Simulation summary

compound  symmetry  functional  remark  result
Li$_3$PS$_4$ (lithium thiophosphate)  I$\bar{4}$2m  CHGNet 0.3.0 (machine-learned potential)  doubtful: it relaxed to a cell whose proportions differ from the given one's by over 8%  conventional cell volume 318.0 Å³; number of formula units Z 2
ScTi$_3$N$_5$  Cm  DFT-r2SCAN  -  conventional cell volume 205.4 Å³; number of atoms in the cell 18
MnSnSb  Fmmm  DFT-r2SCAN  -  conventional cell volume 519.4 Å³; number of formula units Z 8
HfNi$_2$Si$_2$  I4/mmm  PET-OMAD-S (machine-learned potential)  -  conventional cell volume (10 atoms) 132.6 Å³